crystal, symmetry, method, remark, result
tetragonal KBiTe₂, "I4/mcm, No. 140", r²SCAN+rVV10, -, magnetic moment 0.00 μB/formula unit
rhombohedral Zr₆Fe₇, "R3̄m, No. 166", DFT (PBEsol), other calculations of this phase find no net moment, total spin moment per formula unit 8.24 μB
ikunolite (Bi₄S₃), -, r²SCAN+D4, -, magnetic moment 0.00 μB/formula unit
rock salt VO, -, DFT (r2SCAN), not the ground state, total spin moment 2.92 μB/formula unit
hexagonal VReSe₄, "P6̄m2, No. 187", DFT-LDA, -, magnetic moment 0.00 μB per formula unit
hexagonal Ni₂Pd, "P6̄m2, No. 187", PW91, another spin order may be lower, net moment 1.63 μB/formula unit
Co3Ag, P-6m2, DFT (PBEsol), another spin order may be lower, magnetic moment per formula unit 4.78 μB
rhombohedral B₁₂OS, "R3m, No. 160", r²SCAN+rVV10, -, magnetic moment per formula unit 0.00 μB
cubic Zr₃WN₆, "Ia3̄, No. 206", DFT (r2SCAN), -, total spin moment per formula unit 0.00 μB
hexagonal Hf₃AsSe₃, "P6₃/m, No. 176", DFT (PBEsol), -, magnetic moment per formula unit 0.00 μB
triclinic CoSeO₄·5H₂O, "P1̄, No. 2", r²SCAN+rVV10, the magnetic order is undecided, net moment per formula unit 3.00 μB
orthorhombic FeSe₂O₅, "Pbcn, No. 60", r²SCAN+U, -, magnetic moment 0.00 μB/formula unit
orthorhombic Y₂ThGeSi₄, "Amm2, No. 38", hybrid DFT (HSE06), -, net moment per formula unit 0.00 μB
tetragonal CdPt₄S₅, "I4̄m2, No. 119", r²SCAN+rVV10, -, net magnetic moment per formula unit 0.00 μB
monoclinic Ni₇CrTa₁₆O₄₈, "C2/m, No. 12", r²SCAN+U, the magnetic order is undecided, total spin moment 2.00 μB per formula unit
orthorhombic CuTa₂O₆, "Pmmm, No. 47", DFT (r2SCAN), -, total magnetic moment per formula unit 0.50 μB
tetragonal CsRbRhCl₄Br₂, "I4̄m2, No. 119", MS-PBEl, another spin order may be lower, net moment 1.00 μB per formula unit
tetragonal Sr₂ThIr₈PbGe₆Si₂, "P4mm, No. 99", DFT (r2SCAN), -, total spin moment per formula unit 0.00 μB
tetragonal LiMg₂GaS₄, "I4̄2m, No. 121", r²SCAN+rVV10, -, magnetic moment 0.00 μB/formula unit
rhombohedral LuGdTe₂, "R3̄m, No. 166", DFT (PBEsol), another spin order may be lower, magnetic moment 6.85 μB per formula unit
tetragonal BeS₂, "I4̄2d, No. 122", DFT (r2SCAN), -, net magnetic moment per formula unit 0.00 μB
tetragonal LiUN₂, "I4₁/amd, No. 141", N12-SX, other calculations of this phase find no net moment, magnetic moment 1.0 μB/formula unit
cubic MnPb₄, "Im3̄m, No. 229", DFT (PBEsol), another spin order may be lower, net magnetic moment per formula unit 3.79 μB
rhombohedral BiScCl₆, "R3, No. 146", DFT (r2SCAN), -, total magnetic moment per formula unit 0.00 μB